Simulation summary

| crystal | space group | functional | lightness (L*) | CIE 1976 a* coordinate | b* (CIELAB color) | colour coordinate C* (CIELAB) |
|---|---|---|---|---|---|---|
| tetragonal YPt₂In₂ | P4/nmm | r2SCAN | 76 | 5 | 9 | 10 |
| monoclinic La₂Rh₂Al | C2/c | r2SCAN | 77 | 2 | -1 | 2 |
| trigonal Zr₃CN₂ | P3̄m1 | r2SCAN | 73 | 23 | 46 | 51 |
| orthorhombic ErAu | Cmcm | r2SCAN | 83 | 1 | 5 | 5 |
| C14 NdRe₂ | - | r2SCAN | 83 | -1 | 4 | 4 |
| cubic Ag₃TiTe₄ | P4̄3m | r²SCAN+rVV10 | 65 | -9 | 14 | 17 |
| tetragonal BaTaP | P4/nmm | r²SCAN+rVV10 | 65 | -1 | -7 | 7 |
| tetragonal CaPd₈Zn₄ | I4/mmm | r2SCAN | 79 | 2 | 3 | 4 |
| ScPd2Al | P4/mmm | r2SCAN | 73 | 8 | 12 | 14 |
| tetragonal HfTi₂ZnN | P4/mmm | r2SCAN | 77 | 1 | -3 | 3 |
| monoclinic Zr₆P₂O | C2/m | r2SCAN | 78 | -1 | 1 | 1 |
| orthorhombic Y₂CuGe₆ | Amm2 | r2SCAN | 83 | 0.00 | 2 | 2 |
| ScMgRh2Ga2 | P-3m1 | r2SCAN | 78 | 2 | 2 | 2 |
| NiAs-type rhodium monotelluride | - | r2SCAN | 82 | -3 | 14 | 14 |
| tetragonal Pd₅AgS | P4/mmm | r2SCAN | 79 | 1 | 1 | 1 |
| W5Mo7 | C2/m | r2SCAN | 80 | 1 | 0.00 | 1 |
| orthorhombic RhPd₂PtSn₂ | Pmc2₁ | r2SCAN | 79 | 2 | 6 | 6 |
| cubic trinickel silicide (Ni₃Si) | Pm3̄m | r2SCAN | 86 | -2 | 5 | 6 |
| PrMgPt | P-62m | r2SCAN | 82 | -6 | 12 | 14 |
| monoclinic Nb₂SiTe₄ | P2/m | r²SCAN+rVV10 | 70 | 1 | 2 | 2 |
| monoclinic Sc₂Nb₃Si₄ | P2₁/c | r2SCAN | 75 | 1 | 1 | 2 |
| RhCu5 | C2/m | r2SCAN | 84 | 1 | 3 | 3 |
| monoclinic gold monosulfide (AuS) | C2/c | r2SCAN | 72 | 2 | 3 | 3 |
| tetragonal ScZrPt₆ | P4/mmm | r2SCAN | 80 | 5 | -5 | 7 |